Formula; Space group; Case; Theory; Remark; Result
Y7In2Se3; C2/m; +1.5% biaxial strain in the (001) plane; r²SCAN; doubtful: the average over energy may be far from the value at the Fermi level itself, and can even change the other way; density of states within about 0.4 eV of the Fermi level 0.759 states/eV per atom
In3Cu2Co2Sb3; P3m1; gallium at the cobalt position (GaCo) (next to 1 Cu, 1 In and 6 Sb), 1 in 6; r²SCAN; -; density of states within about 0.4 eV of the Fermi level 0.456 states/eV per atom
nickel monoaluminide; I4_1/amd; gold at the nickel position (AuNi), 1 in 18; r2SCAN+rVV10+SOC; -; density of states within about 0.4 eV of the Fermi level 0.246 states/eV per atom
AuSn2Sb3; Cc; -; optB88-vdW; -; density of states within about 0.4 eV of the Fermi level 0.193 states/eV per atom
Y9In3O2; P-3m1; -; r²SCAN; -; density of states within about 0.4 eV of the Fermi level 0.791 states/eV per atom
Zr3PdNiCuAl3; P-6; neutral zirconium self-interstitial (Zr_i), 27-atom cell; BEEF-vdW; -; density of states within about 0.4 eV of the Fermi level 0.635 states/eV per atom
3R-niobium(IV) sulfide; R3m; -; BEEF-vdW; -; density of states within about 0.4 eV of the Fermi level 0.709 states/eV per atom
MoNi5; F-43m; vanadium at the molybdenum position, 12.5% V; LDA; -; density of states within about 0.4 eV of the Fermi level 1.006 states/eV per atom
zirconium boride; P-3m1; scandium at the zirconium position (ScZr), 1 in 18; r²SCAN; -; density of states within about 0.4 eV of the Fermi level 0.075 states/eV per atom
Ni6PtGe4; P3m1; -; LAK; -; density of states within about 0.4 eV of the Fermi level 0.552 states/eV per atom
Fe2Co3Cu3; P-4m2; nickel at the cobalt position (NiCo) (next to 4 Co, 4 Cu and 4 Fe), 16.7% Ni; GGA-PBEsol; -; "density of states within about 0.4 eV of the Fermi level 0.831 states/eV per atom; spin polarisation near the Fermi level -58.36 %; net spin moment of the cell 19.25 μB; largest spin moment on one atom 2.663 μB"
Fe3GaSi2; P6/mmm; -; r²SCAN; -; "density of states within about 0.4 eV of the Fermi level 0.349 states/eV per atom; highest zone-centre vibration of the computed cell 455.3 cm⁻¹; largest spin moment on one atom 2.018 μB"